{"compound": "Sr2RuTaO6", "space_group": "P4/mmm", "method": "Meep, on r²SCAN", "wire-grid extinction ratio at 365 nm [dB]": 7.0, "wire-grid transmittance at 365 nm [%]": 80}
{"compound": "Hf2FeSi2", "space_group": "C2/m", "method": "Meep, on r²SCAN", "wire-grid extinction ratio at 365 nm [dB]": 28.9, "wire-grid transmittance at 365 nm [%]": 65}
{"compound": "CuGe3Si", "space_group": "P-3m1, no. 164", "system": "gap: HSE06, wavelength: 365, period: 100, width: 27, height: 150", "method": "Meep, on r²SCAN", "wire-grid extinction ratio at 365 nm [dB]": 45.4, "wire-grid transmittance at 365 nm [%]": 67}
{"compound": "Cu2HfGa", "space_group": "P63/mmc", "method": "Meep, on r²SCAN", "wire-grid extinction ratio at 365 nm [dB]": 34.0, "wire-grid transmittance at 365 nm [%]": 65}